Simulation summary

MgS (space group F-43m, #216), substitutional Mn impurity at the Mg site (Mn_{Mg}), in the growth that favours it most by r2SCAN with HSE06 band edges -> E_f(q = -1, E_F = E_VBM) 5.04 eV
Rb2PbO3 (space group Pnma, #62), substitutional Al impurity at the Pb site (Al_{Pb}), in the growth that favours it most by r2SCAN with HSE06 band edges -> E_f(q = +1, E_F = E_VBM) 0.48 eV, E_f(q = 0, E_F = E_VBM) 1.81 eV, E_f(q = -1, E_F = E_VBM) 3.73 eV
bulk Janus 3R-MoSeS, Mo vacancy defect (Vac_{Mo}), in the growth that favours it most by r2SCAN+rVV10 with HSE06 band edges (remark: further charges may be stable) -> E_f(q = +2, E_F = E_VBM) 5.00 eV, E_f(q = +1, E_F = E_VBM) 4.56 eV, E_f(q = 0, E_F = E_VBM) 4.23 eV, E_f(q = -1, E_F = E_VBM) 4.58 eV, E_f(q = -2, E_F = E_VBM) 5.34 eV, E_f(q = -3, E_F = E_VBM) 6.49 eV
CuAu-I ordered InGaAs2 (space group P-4m2), As vacancy, in the growth that favours it most by r2SCAN+rVV10 with HSE06 band edges -> E_f(q = +3, E_F = E_VBM) 2.17 eV, E_f(q = +2, E_F = E_VBM) 1.99 eV, E_f(q = +1, E_F = E_VBM) 1.38 eV, E_f(q = 0, E_F = E_VBM) 2.08 eV, E_f(q = -1, E_F = E_VBM) 2.89 eV